Task: estimate the r2SCAN result for Sr4PaNp3N8 (space group R-3m).
Answer: computed whole band gap of the insulating spin 1.52 eV

Q: What does r2SCAN give for Sr2CuPtO6 (space group No. 87)?
A: The computed whole band gap of the insulating spin is 2.30 eV.